1. amorphous Si89Al11 oxide: r2SCAN+rVV10 (remark: a learned potential made the glass) vibrational entropy at 300 K 1.67 k_B per atom, ZPE 104 meV per atom
2. AgCuCdSiTe₄ (space group I4̄, #82): r2SCAN+rVV10 heat capacity at constant volume (50 K) 92.0 J/(mol K), heat capacity at constant volume (100 K) 146.4 J/(mol K), heat capacity at constant volume (200 K) 180.8 J/(mol K), heat capacity at constant volume (298 K) 190.4 J/(mol K), heat capacity at constant volume (600 K) 196.8 J/(mol K), heat capacity at constant volume (1000 K) 198.4 J/(mol K)